Simulation summary

| Formula | Symmetry | System | Method | Remark | Result | experiment |
|---|---|---|---|---|---|---|
| Ge0.61Ti0.39O2 glass | - | - | DFT (r2SCAN) | a learned potential made the glass | static dielectric constant 10.053 | - |
| CaYSn2 | Pmc21 | - | DFT (r2SCAN) | - | states at the Fermi level 0.64 per eV per atom | - |
| PbTi3O7(001) deposited on Al5C3N(0001) | - | - | r²SCAN+rVV10 | - | work of separation 0.94 J/m²; shortest distance across 1.84 Å; interface dipole 0.79 eV | - |
| Mn(NH2)2F2 | C2/m, monoclinic | - | r²SCAN+rVV10 | - | volume 8 Å³/atom | - |
| ilmenite-type zinc metastannate | R-3, rhombohedral | - | hybrid DFT (HSE06) | - | formation energy -1.6 eV/atom | - |
| NbFeRh2 | P4/mmm | - | DFT (r2SCAN) | - | field gradient Vzz (Nb) -0.09 ×10²¹ V/m²; field gradient's asymmetry (Nb) 0.00; quadrupole coupling size (Nb) 0.732 MHz; highest NQR line (Nb) 0.122 MHz; field gradient Vzz (Fe) 5.47 ×10²¹ V/m²; field gradient's asymmetry (Fe) 0.00 | - |
| C17H10N2O4 | P-1 | - | r²SCAN+rVV10 | - | nearest neighbours (C–H) 1.08 Å; nearest neighbours (C–O) 1.21 Å; nearest neighbours (C–C) 1.38 Å; nearest neighbours (C–N) 1.39 Å | - |
| YbAu3Ga7 | R-3c, rhombohedral | - | DFT (r2SCAN) | - | mean Bader basin volume (Yb) 16.6 Å³; mean Bader basin volume (Au) 24.1 Å³; mean Bader basin volume (Ga) 16.0 Å³ | - |
| NiIr2Si2 | P-3m1, trigonal | - | hybrid DFT (HSE06) | without LO-TO splitting | highest zone-center phonon frequency 381 cm-1 | - |
| Ca4Ni4Pb | C2/m, monoclinic | - | DFT (r2SCAN) | - | density 5.149 g/cm³; mean distance to the nearest neighbour 2.621 Å; lattice constant a 10.52 Å; lattice constant b 4.263 Å; lattice constant c 9.160 Å; β of the conventional cell 108.9 ° | - |
| kyanite (Al2SiO5) | - | - | r²SCAN+rVV10 | - | density 3.69 g/cm³; energy above competing phases -12 meV/atom; cohesive energy 6.58 eV/atom | density 3.68 g/cm³ (kyanite, single crystal) |
| BaAg2Al | P63/mmc, hexagonal | - | DFT (r2SCAN) | - | absorption of a small sphere in water (400 to 700 nm) 40 μm²/μm³; absorption of a small sphere in water (700 to 1350 nm) 5.5 μm²/μm³ | - |
| Sr2MgIr4Sn3 | P-4m2, tetragonal | - | DFT (r2SCAN) | metallic, and in good metals electrons carry most of the heat | bulk over shear modulus 2.90; longitudinal sound speed 3.99 km/s; transverse sound speed 1.94 km/s; mean sound speed 2.18 km/s; Debye temperature 232 K; minimum lattice thermal conductivity 0.56 W/(m K) | - |
| LaAs2P3 | P21/m, monoclinic | P-site C, 4f position, fractional coordinates 0.38, 0.59, 0.02 | r²SCAN with HSE06 band edges | - | transition level above valence band (0/-1) 0.02 eV; transition level below conduction band (0/-1) 0.07 eV | - |
| Zr2Pt4AlSi3 | P-4m2 | - | DFT (r2SCAN) | - | absorption of a small sphere in water (400 to 700 nm) 13 μm²/μm³; absorption of a small sphere in water (700 to 1350 nm) 4.9 μm²/μm³ | - |
| V2Ni6Pd | C2/m, monoclinic | - | DFT (r2SCAN) | - | width of hyperbolic range 0.00 eV; mean interband ε2 from 800 to 2500 nm 55 | - |